rock-salt VC: calculated and measured properties

### Entropy at 300 K
| source | value | notes |
|---|---|---|
| DFT-r2SCAN | 28.82 J/(K mol VC) | calculated |
| PET-OMAD-S (machine-learned potential) | 32.56 J/(K mol VC) | calculated |
| DFT-PBEsol | 27.96 J/(K mol VC) | calculated |
| measured | 6.77 cal/(mol K) | standard entropy, 298 K |
| measured | 27.6 J/(mol K) | standard entropy, 298 K |
| measured | 28.298 J/(mol K) | standard entropy, 298 K |

### Cohesive energy
| source | value | notes |
|---|---|---|
| r2SCAN+rVV10 | 6.89 eV/atom | calculated |
| DFT-PBE | 7.06 eV/atom | calculated |
| DFT-r2SCAN | 6.68 eV/atom | calculated |
| measured | 6.93 eV per atom | NaCl type |
| measured | 6.875 eV per atom | NaCl type |
| measured | 7.315 eV per atom | NaCl type |
| measured | 6.9 eV per atom | cubic, atomization energy from thermochemical data at 298 K |

### Resistivity at 300 K
| source | value | notes |
|---|---|---|
| DFT-PBEsol | 28.05 μΩ cm | calculated |
| DFT-r2SCAN | 34.71 μΩ cm | calculated |
| phonons alone in r2SCAN, at 300 K | 34.71 μΩ cm | calculated |
| measured | 59 μΩ cm | NaCl type |

### Density
| source | value | notes |
|---|---|---|
| DFT-r2SCAN | 5.87 g/cm³ | calculated |
| DFT-PBEsol | 5.982 g/cm³ | calculated |
| DFT (LDA) | 6.099 g/cm³ | calculated |
| r2SCAN+rVV10 | 5.9 g/cm³ | calculated |
| DFT-PBE | 5.818 g/cm³ | calculated |
| measured | 5.77 g/cm³ | specific gravity |

### Young's modulus
| source | value | notes |
|---|---|---|
| DFT-PBEsol | 554.3 GPa | calculated |
| PET-OMAD-S (machine-learned potential) | 440.5 GPa | calculated |
| DFT (LDA) | 580.4 GPa | calculated |
| DFT-PBE | 518.2 GPa | calculated |
| vdW-DF-cx | 546.4 GPa | calculated |
| WC | 551.2 GPa | calculated |
| SevenNet-l3i5 (machine-learned potential) | 389.4 GPa | calculated |
| rVV10 | 493.1 GPa | calculated |
| optB86b-vdW | 539 GPa | calculated |
| GFN1-xTB (tight binding) | 290.3 GPa | calculated |
| DFT-r2SCAN | 555 GPa | calculated |
| PET-MAD-S 1.6 (machine-learned potential) | 422.3 GPa | calculated |
| optB88-vdW | 513.8 GPa | calculated |
| revPBE | 505.7 GPa | calculated |
| measured | 422 GPa | - |
| measured | 421.69 GPa | 293 K |

### Thermal expansion at 300 K
| source | value | notes |
|---|---|---|
| DFT-PBEsol | 6.244 10⁻⁶/K | calculated |
| DFT-r2SCAN | 6.695 10⁻⁶/K | calculated |
| PET-OMAD-S (machine-learned potential) | 7.523 10⁻⁶/K | calculated |
| measured | 7.3 10⁻⁶/K | NaCl type |
| measured | 7.2 10⁻⁶/K | 290 to 463 K |
| measured | 7.16 10⁻⁶/K | - |
| measured | 7.25 10⁻⁶/K | 298 to 1273 K |

### Heat capacity at 300 K
| source | value | notes |
|---|---|---|
| DFT-PBEsol | 35.4 J/(K mol VC) | calculated |
| DFT-r2SCAN | 35.84 J/(K mol VC) | calculated |
| PET-OMAD-S (machine-learned potential) | 35.84 J/(K mol VC) | calculated |
| measured | 33.3 J/(mol K) | heat capacity, 298.15 K |
| measured | 33.35 J/(mol K) | heat capacity, 298.15 K |
| measured | 32.3 J/(mol K) | heat capacity, B1 |

### Poisson's ratio
| source | value | notes |
|---|---|---|
| rVV10 | 0.221 | calculated |
| optB86b-vdW | 0.216 | calculated |
| PET-OMat-S (machine-learned potential) | 0.189 | calculated |
| SCAN | 0.203 | calculated |
| optB88-vdW | 0.218 | calculated |
| WC | 0.218 | calculated |
| revPBE | 0.216 | calculated |
| PET-OMAD-S (machine-learned potential) | 0.241 | calculated |
| DFT-PBEsol | 0.218 | calculated |
| DFT-PBE | 0.219 | calculated |
| DFT-r2SCAN | 0.21 | calculated |
| vdW-DF-cx | 0.218 | calculated |
| AM05 | 0.217 | calculated |
| DFT (LDA) | 0.222 | calculated |
| measured | 0.22 | cubic |

### Shear modulus
| source | value | notes |
|---|---|---|
| SevenNet-l3i5 (machine-learned potential) | 151.2 GPa | calculated |
| DFT-PBE | 212.3 GPa | calculated |
| rVV10 | 201.9 GPa | calculated |
| PET-OMat-S (machine-learned potential) | 215.1 GPa | calculated |
| vdW-DF-cx | 224.2 GPa | calculated |
| PET-OMAD-S (machine-learned potential) | 177.5 GPa | calculated |
| DFT (LDA) | 237.6 GPa | calculated |
| optB88-vdW | 210.8 GPa | calculated |
| PET-MAD-S 1.6 (machine-learned potential) | 173.7 GPa | calculated |
| revPBE | 207.8 GPa | calculated |
| DFT-PBEsol | 228.8 GPa | calculated |
| SCAN | 245.5 GPa | calculated |
| MACE-MPA-0 (machine-learned potential) | 197.2 GPa | calculated |
| DFT-r2SCAN | 229 GPa | calculated |
| measured | 163 GPa | polycrystal, 298 K |
| measured | 159 GPa | - |

### Lattice constant a
| source | value | notes |
|---|---|---|
| DFT-r2SCAN | 4.148 Å | calculated |
| DFT-PBE | 4.158 Å | calculated |
| DFT (LDA) | 4.088 Å | calculated |
| DFT-PBEsol | 4.119 Å | calculated |
| measured | 4.16 Å | - |
| measured | 4.19 Å | fcc |
| measured | 4.158 Å | cubic |